Calculated properties

When LaY2Sb2 (#127) is calculated with r2SCAN+rVV10, the bulk elastic modulus is 63 GPa.

When S on Hg's site in Ag2HgSiS4 (I-42m) (in the growth that favours it most) is calculated with r2SCAN with HSE06 band edges (remark: further charges may be stable), the E_f(q = +1, EF = E_VBM) is 1.48 eV, the E_f(q = 0, EF = E_VBM) is 1.27 eV, the E_f(q = -1, EF = E_VBM) is 2.44 eV and the E_f(q = -2, EF = E_VBM) is 3.60 eV.

We ran UppASD on a fit to orders in HSE06 on BaFe2O4 (Cmc21) and found that its T_N used for spin dynamics is 957 K, its frequency of the highest-energy spin-wave excitations at 300 K is 28.5 THz and its highest-energy magnon linewidth at 300 K is 1.4 THz.

We ran HSE06 on Ir7WN16 (P1) and found that its calculated bandgap energy is 0.4 eV.

We ran r2SCAN+rVV10 on C10H15As5Cu2FeI2 (#2) and found that its effective mass mn* for electrons 17° away from [011] is 5.3 m_0, its effective mass mn* for electrons 14° away from [1−11] is 14 m_0 and its effective mass of electrons at an angle of 19° to the normal of the (100) plane is 17 m_0.

When the 99Ru Mössbauer spectrum of Sc4ZrRu (#123) is calculated with r²SCAN, the chemical isomer shift of Ru relative to ruthenium metal is -0.02 mm/s, the Ru quadrupole coupling constant is 0.39 mm/s, the electric field gradient Vzz at Ru is 5.08 ×10²¹ V/m² and the Ru quadrupolar asymmetry parameter ηQ is 0.00.

When AgSbS3 (#148) is calculated with r2SCAN+rVV10, the elastic constant C15 is -3.2 GPa.

We ran r2SCAN+rVV10 on Ag(111) [Fm-3m] on a Cu2GeS3(010) [Cc] substrate and found that its shortest distance across the interface is 2.51 Å and its interface dipole potential step ΔV is -0.56 eV.

We ran r²SCAN on SrCuSi (#194) and found that its bulk elastic modulus is 63 GPa.

When P-62m Yb3Si5(10-10) on C2/m As2Te3(100) is calculated with r2SCAN+rVV10 with HSE06 band edges (remark: this method failed a lab check: a barrier's change between two metals on one substrate), the φBn is 0.224 eV and the φBp is 0.441 eV.

When CrAg3S4 (#42) is calculated with PBEsol+DMFT, the maximum PM-phase persistent d-shell moment is 1.032 μB, the largest instantaneous d-shell magnetic moment is 2.144 μB and the quasiparticle mass enhancement 1/Z is 1.908.

When CuAl (#62) (lattice parameters set to AuAl values) is calculated with r2SCAN-L, the D(E) averaged from about 0.2 eV below to about 0.2 eV above EF is 0.322 states/eV per atom.

We ran r2SCAN+rVV10 on NdPdBi(110) [F-43m] on a Si(111) [Fd-3m] substrate, lattice match 2 and found that its work of separation W_sep is 2.24 J m⁻², its shortest distance across the interface is 2.40 Å and its interface dipole potential step ΔV is -1.09 eV.

When Cu3Se4 (#12) is calculated with r²SCAN, the number of 3d electrons per copper atom in filled states is 9.6, the occupied Cu 3d band center relative to the Fermi level is -2.78 eV, the number of 4p electrons per selenium atom in filled states is 4.5 and the occupied Se 4p band center relative to the Fermi level is -3.62 eV.

We ran r²SCAN on amorphous W55Mo40N5 (remark: a learned potential made the glass; some cells are partly ordered) and found that its 300 K resistivity by the Kubo-Greenwood (KG) method is 132 uOhm cm.

We ran TM on LaYSn2Sb2O12 (#157) and found that its harmonic average of the effective mass of holes over crystal directions is 3.006 m_0.